DFT results

Crystal  Space group  Functional  Remark  Total spin moment per formula unit [μB]
rhombohedral Y₂CaGe  R-3m  r²SCAN  -  0.65
triclinic YDy₆Pr₁₇O₃₆  P1  r²SCAN  4f moments left out  0.00
orthorhombic GaPtSc  Pnma  r²SCAN  -  0.00
hexagonal Mn₃LaGe₂  P6₃/mmc  r²SCAN  -  10.78
tetragonal MoTi₄B₂HTe  I4/mcm  GGA-PBEsol  -  0.00
trigonal Co₃SrO₆  P-31m  r²SCAN  the magnetic order is undecided  0.00
orthorhombic Ni₉Pt₂Fe  Cmmm  GGA-PBE  another spin order may be lower  9.56
C15 V₂Ta  -  B3LYP  -  0.29
tetragonal CoCs₅SeO₂  P4/mmm  MS-PBEl  another spin order may be lower  2.00
orthorhombic Cr₈Zn₃MnO₁₆  C222  r²SCAN  another spin order may be lower  5.01
pyrochlore Ru₂Ca₂O₇  -  r²SCAN  -  0.00
MgGeP2  I-42d  HSE06  -  0.00